Simulation summary

| Compound | Space group | Theory | Energy of formation [eV/atom] |
|---|---|---|---|
| HgNa2SiSSe3 | No. 8 | PBEsol | -0.68 |